First-principles data

formula, symmetry, method, result
TiNiZnIn, F-43m, r2SCAN, volume of the unit cell (Z = 4) 240.9 Å³
CsMn4AsN2, #123, r2SCAN, unit cell volume (8 atoms) 139.4 Å³
CsKPdI3Cl, #6, r2SCAN, unit cell volume 299.4 Å³; number of formula units Z 1
Li9SiGe2, Immm, MACE-MPA-0 (machine-learned potential), cell volume 361.7 Å³; number of formula units Z 2
Pb2NbTiO6, #99, MACE-MPA-0 (machine-learned potential), volume of the conventional unit cell (Z = 1) 138.0 Å³
InGa4NAs4, #160, r2SCAN, "unit cell volume (hexagonal axes, 30 atoms) 636.0 Å³; volume per atom 21.20 Å³"
Er7Ir2Se2, #44, r2SCAN, cell volume 528.4 Å³; number of formula units Z 2
MoNi2Zn, #123, PBEsol, cell volume V (Z = 1) 48.46 Å³
Mg4PdPtH8, #65, r2SCAN, unit-cell volume 250.9 Å³; number of formula units Z 2
RbPtSi, #62, r2SCAN, cell volume V (12 atoms) 388.0 Å³
Au5As, R32, SevenNet-l3i5 (machine-learned potential), cell volume V (hexagonal axes) 332.4 Å³; number of formula units Z 3
Y2CoAu, #38, r2SCAN, cell volume 179.0 Å³; number of formula units Z 2
SrCuPuO5, #15, r2SCAN, conventional cell volume (32 atoms) 478.4 Å³
Bi3AlSe6, Cmc21, r²SCAN+rVV10, conventional cell volume (Z = 4) 1108 Å³
Si, #55, r2SCAN, unit cell volume (16 atoms) 334.9 Å³
rhombohedral BiFeO3, R3c, r²SCAN+D4, "unit cell volume (hexagonal axes, 30 atoms) 369.6 Å³; volume per atom 12.32 Å³"
CuSn2, #225, HISS, unit cell volume 266.0 Å³; number of atoms in the cell 12
ScInTe2, Cm, HSE06, cell volume V 249.3 Å³; number of formula units Z 2; volume per atom 31.16 Å³
rock-salt PbTe, Fm-3m, r²SCAN+rVV10, unit-cell volume (Z = 4) 273.5 Å³; volume per atom 34.18 Å³
Nb2Cr4C3, P4mm, r2SCAN, cell volume V (9 atoms) 106.0 Å³
TaPt, #221, PET-OMat-S (machine-learned potential), unit cell volume 34.13 Å³; number of formula units Z 1
cubic PdSe2, -, r2SCAN, volume of the unit cell (Z = 4) 242.7 Å³
Cs3RbSe2, I-42d, PBEsol, cell volume 1111 Å³; number of formula units Z 4
RuO2, P42/mnm, HSEsol, cell volume V (6 atoms) 61.26 Å³; volume per atom 10.21 Å³